Calculated properties

Formula; Space group; Case; Functional; Remark; Result
Cd2 Cu1 In1 S4; No. 121; -; r²SCAN; -; mass-specific isochoric heat capacity at 298 K 0.347 J/g·K
Ba1 Pd3 Zn9; No. 12; -; r²SCAN; -; "reflectivity (450 nm) 56 %; reflectivity (550 nm) 64 %; reflectivity (633 nm) 68 %; reflectivity (650 nm) 69 %"
HfNbVN3; P312; -; r²SCAN; -; "DOS near E_F (about ±0.4 eV) 0.317 states/eV per atom; spin polarisation in the vicinity of the Fermi level -44.67 %; largest atomic spin magnetic moment 1.571 Bohr magnetons"
Ge1 In1 O3; No. 15; -; r²SCAN; -; "electron density-of-states effective mass 3.8 m₀; 300 K effective density of conduction-band states N_C 1.9e+20 cm⁻³; energy separation to the next conduction band 0.85 eV; effective mass of holes 2.9 m₀; hole density-of-states effective mass 2.9 m₀; valence band effective density of states N_v at 300 K 1.3e+20 cm⁻³"
non-crystalline 38.9Al2O3-54.2HfO2-6.9TiO2 (mol%); -; -; r2SCAN+rVV10; a learned potential made the glass; "harmonic specific heat at 100 K 0.142 J/g·K; harmonic specific heat at 150 K 0.230 J/g·K; harmonic specific heat at 200 K 0.306 J/g·K; harmonic specific heat at 250 K 0.366 J/g·K; harmonic specific heat at 300 K 0.412 J/g·K; harmonic specific heat at 400 K 0.473 J/g·K"
Fe1 Ta3 Zr2; No. 166; -; r²SCAN; -; "mean Bader charge on zirconium atoms 1.23 e; mean Bader charge on tantalum atoms -0.40 e; mean Bader charge on iron atoms -1.28 e"
C2 Hf3 N1; No. 164; [0001], [1-100] shear strain component = +1.8%; HSE06; -; calculated energy band gap 0.0 eV
Gd1 Lu1 O8 V2; No. 119; -; r²SCAN; -; V/N 13 Å³/atom
non-crystalline Al0.55Si0.45O1.574N0.1; -; -; r2SCAN+rVV10; a learned potential made the glass; "optical dielectric constant 2.56; zero-frequency dielectric constant 6.37"
O8 Sc1 V2 Y1; No. 82; -; PBEsol; -; "G_Hill 55.38 GPa; E_VRH 149.1 GPa; highest zone-center phonon frequency of the computed cell 823.5 cm-1; ΔE_mix vs. I41/a ScVO4 and I41/a YVO4 11.07 meV/atom; ν_H 0.346; polycrystalline longitudinal sound velocity 7.163 km/s"
Ag2 Fr1 Na1 Po2; No. 164; -; r2SCAN+rVV10; -; "energy above the convex hull 14 meV/atom; crystallographic density D_x 7.42 g cm⁻³; formation enthalpy with spin-orbit coupling -0.484 eV atom⁻¹; N(E_F) with SOC 0.002 per eV per atom"
Gd1 Li1 Pd1 Sn1; No. 216; -; r²SCAN; -; "per-atom electron population of the occupied Gd(5d) states 2.4; centre of gravity of the occupied Gd 5d states with respect to the top of the valence band -2.27 eV; per-atom electron population of the occupied Gd(4f) states 7.0; centre of gravity of the occupied Gd 4f states with respect to the top of the valence band -5.40 eV; per-atom electron population of the occupied Pd(4d) states 9.3; centre of gravity of the occupied Pd 4d states with respect to the top of the valence band -3.39 eV"